Computed values

B2CaN2Th (space group Amm2, orthorhombic) / DFT-PBEsol / square-wire resistivity ρ (w = 8 nm, T = 300 K): 27.1 μΩ cm
LiRe2Rh3 (space group P-6m2) / DFT-PBEsol / square-wire resistivity ρ (w = 8 nm, T = 300 K): 16.1 μΩ cm
AlCZr2 MAX phase (space group P63/mmc, hexagonal) / DFT-PBEsol / square-wire resistivity ρ (w = 8 nm, T = 300 K): 25.5 μΩ cm
CsCl-type CaPd (space group Pm-3m, cubic) / DFT-PBEsol / square-wire resistivity ρ (w = 8 nm, T = 300 K): 18.9 μΩ cm
CaNiN (calcium nickel nitride) (space group P4/mmm, tetragonal) / DFT-PBEsol / square-wire resistivity ρ (w = 8 nm, T = 300 K): 3.2 μΩ cm / weight resistivity due to phonon scattering (T = 300 K): 15.4 μΩ cm g/cm³
CaHMg (space group P4/nmm, tetragonal) / DFT-PBEsol / square-wire resistivity ρ (w = 8 nm, T = 300 K): 21.8 μΩ cm / weight resistivity due to phonon scattering (T = 300 K): 33.4 μΩ cm g/cm³
InN3Sc2Ti2 (space group P3m1, trigonal) / DFT-PBEsol / square-wire resistivity ρ (w = 8 nm, T = 300 K): 60.0 μΩ cm
La3CuCl3 (space group Pm-3m) / DFT-PBEsol / square-wire resistivity ρ (w = 8 nm, T = 300 K): 148.1 μΩ cm
rock-salt HfC (space group Fm-3m) / DFT-PBEsol / square-wire resistivity ρ (w = 8 nm, T = 300 K): 37.7 μΩ cm
AsORuY (space group P4/nmm, tetragonal) / DFT-PBEsol / square-wire resistivity ρ (w = 8 nm, T = 300 K): 35.4 μΩ cm
antifluorite dirhodium phosphide / DFT-PBEsol / square-wire resistivity ρ (w = 8 nm, T = 300 K): 15.7 μΩ cm
RaRh2Si2 (space group I4/mmm, tetragonal) / DFT-PBEsol / square-wire resistivity ρ (w = 8 nm, T = 300 K): 26.8 μΩ cm
GaPtTh (space group P-62m, hexagonal) / DFT-PBEsol / square-wire resistivity ρ (w = 8 nm, T = 300 K): 51.7 μΩ cm
N2TaW (space group P-6m2, hexagonal) / DFT-PBEsol / square-wire resistivity ρ (w = 8 nm, T = 300 K): 30.3 μΩ cm
LiSn (space group I213) / DFT-PBEsol / square-wire resistivity ρ (w = 8 nm, T = 300 K): 28.5 μΩ cm
As2LaZn2 (space group P-3m1, trigonal) / DFT-PBEsol / square-wire resistivity ρ (w = 8 nm, T = 300 K): 42.6 μΩ cm
N2ScTi (space group R-3m, rhombohedral) / DFT-PBEsol / square-wire resistivity ρ (w = 8 nm, T = 300 K): 26.9 μΩ cm
L12 scandium trialuminide (space group Pm-3m, cubic) / DFT-PBEsol / square-wire resistivity ρ (w = 8 nm, T = 300 K): 26.1 μΩ cm
LaRh (space group Pnma) / DFT-PBEsol / square-wire resistivity ρ (w = 8 nm, T = 300 K): 49.9 μΩ cm
half-Heusler BiCuMg (space group F-43m, cubic) / DFT-PBEsol / square-wire resistivity ρ (w = 8 nm, T = 300 K): 39.1 μΩ cm
Cu2Li (space group I4/mmm, tetragonal) / DFT-PBEsol / square-wire resistivity ρ (w = 8 nm, T = 300 K): 11.7 μΩ cm
BBeZr (space group P63/mmc, hexagonal) / DFT-PBEsol / square-wire resistivity ρ (w = 8 nm, T = 300 K): 24.7 μΩ cm
CaH5NiY (space group I4mm, tetragonal) / DFT-PBEsol / square-wire resistivity ρ (w = 8 nm, T = 300 K): 14.1 μΩ cm
Au2Li (space group Immm, orthorhombic) / DFT-PBEsol / square-wire resistivity ρ (w = 8 nm, T = 300 K): 7.5 μΩ cm